DFT results

crystal & symmetry & method & result \\
\hline
Ti7NbN8 & Fm-3m & r2SCAN & phonon free energy at 50 K 71 meV per atom; phonon free energy at 100 K 70 meV per atom; phonon free energy at 200 K 63 meV per atom; phonon free energy at 298 K 50 meV per atom; phonon free energy at 600 K -26 meV per atom; phonon free energy at 1000 K -183 meV per atom \\
orthorhombic SnAlCuS$_4$ & Imma, orthorhombic & r2SCAN & phonon free energy at 50 K 42 meV per atom; phonon free energy at 100 K 40 meV per atom; phonon free energy at 200 K 26 meV per atom; phonon free energy at 298 K 3 meV per atom; phonon free energy at 600 K -109 meV per atom; phonon free energy at 1000 K -316 meV per atom \\
GdFeO3-type TiSmO$_3$ & - & r2SCAN+U & phonon free energy at 50 K 60 meV per atom; phonon free energy at 100 K 59 meV per atom; phonon free energy at 200 K 50 meV per atom; phonon free energy at 298 K 33 meV per atom; phonon free energy at 600 K -57 meV per atom; phonon free energy at 1000 K -232 meV per atom \\
monoclinic Zn$_2$Cd$_2$Te$_3$Se & C2, monoclinic & r2SCAN+rVV10 & phonon free energy at 50 K 21 meV per atom; phonon free energy at 100 K 14 meV per atom; phonon free energy at 200 K -14 meV per atom; phonon free energy at 298 K -53 meV per atom; phonon free energy at 600 K -217 meV per atom; phonon free energy at 1000 K -495 meV per atom \\
InMoSbO6 & P42nm & r2SCAN & phonon free energy at 50 K 69 meV per atom; phonon free energy at 100 K 68 meV per atom; phonon free energy at 200 K 60 meV per atom; phonon free energy at 298 K 45 meV per atom; phonon free energy at 600 K -37 meV per atom; phonon free energy at 1000 K -200 meV per atom \\
monoclinic Mn$_2$MgS$_4$ & P2/m, monoclinic & r2SCAN & phonon free energy at 50 K 40 meV per atom; phonon free energy at 100 K 38 meV per atom; phonon free energy at 200 K 23 meV per atom; phonon free energy at 600 K -119 meV per atom; phonon free energy at 1000 K -332 meV per atom \\
BaCaMnTe3 & Pnma & r2SCAN+rVV10 & phonon free energy at 50 K 18 meV per atom; phonon free energy at 100 K 10 meV per atom; phonon free energy at 200 K -19 meV per atom; phonon free energy at 298 K -61 meV per atom; phonon free energy at 600 K -233 meV per atom; phonon free energy at 1000 K -520 meV per atom \\
tetragonal NbNa$_2$RbO$_4$ & I-42m, tetragonal & r2SCAN & phonon free energy at 50 K 54 meV per atom; phonon free energy at 100 K 51 meV per atom; phonon free energy at 200 K 36 meV per atom; phonon free energy at 298 K 13 meV per atom; phonon free energy at 600 K -96 meV per atom; phonon free energy at 1000 K -297 meV per atom \\
CaNi4O8 & R-3m & r2SCAN+U & phonon free energy at 50 K 79 meV per atom; phonon free energy at 100 K 78 meV per atom; phonon free energy at 200 K 73 meV per atom; phonon free energy at 298 K 61 meV per atom; phonon free energy at 600 K -7 meV per atom; phonon free energy at 1000 K -152 meV per atom \\
chalcopyrite ZnGeP$_2$ & - & r2SCAN & phonon free energy at 50 K 45 meV per atom; phonon free energy at 100 K 43 meV per atom; phonon free energy at 200 K 30 meV per atom; phonon free energy at 298 K 7 meV per atom; phonon free energy at 600 K -103 meV per atom; phonon free energy at 1000 K -306 meV per atom \\
trigonal Cu$_2$ZrP$_2$ & P-3m1, trigonal & r2SCAN & phonon free energy at 50 K 39 meV per atom; phonon free energy at 100 K 37 meV per atom; phonon free energy at 200 K 22 meV per atom; phonon free energy at 298 K -4 meV per atom; phonon free energy at 600 K -122 meV per atom; phonon free energy at 1000 K -337 meV per atom \\
parakeldyshite (ZrNa$_2$Si$_2$O$_7$) & - & r2SCAN & phonon free energy at 50 K 79 meV per atom; phonon free energy at 100 K 78 meV per atom; phonon free energy at 200 K 69 meV per atom; phonon free energy at 298 K 54 meV per atom; phonon free energy at 600 K -27 meV per atom; phonon free energy at 1000 K -188 meV per atom \\
monoclinic CuSrSbSe$_3$ & P2$_1$/m, monoclinic & r2SCAN+rVV10 & phonon free energy at 50 K 20 meV per atom; phonon free energy at 100 K 13 meV per atom; phonon free energy at 200 K -14 meV per atom; phonon free energy at 298 K -52 meV per atom; phonon free energy at 600 K -216 meV per atom; phonon free energy at 1000 K -492 meV per atom \\
hexagonal Te$_2$Se & P6$_3$mc, hexagonal & r2SCAN+rVV10 & phonon free energy at 50 K 16 meV per atom; phonon free energy at 100 K 8 meV per atom; phonon free energy at 200 K -23 meV per atom; phonon free energy at 298 K -66 meV per atom; phonon free energy at 600 K -242 meV per atom; phonon free energy at 1000 K -535 meV per atom \\
triclinic MnVP$_2$O$_8$F$_2$ & P-1, triclinic & r2SCAN+U & phonon free energy at 50 K 88 meV per atom; phonon free energy at 100 K 87 meV per atom; phonon free energy at 200 K 80 meV per atom; phonon free energy at 298 K 66 meV per atom; phonon free energy at 1000 K -156 meV per atom \\
orthorhombic Sr$_2$GeO$_4$ & Fddd, orthorhombic & r2SCAN & phonon free energy at 50 K 59 meV per atom; phonon free energy at 100 K 57 meV per atom; phonon free energy at 200 K 45 meV per atom; phonon free energy at 298 K 24 meV per atom; phonon free energy at 600 K -75 meV per atom; phonon free energy at 1000 K -263 meV per atom \\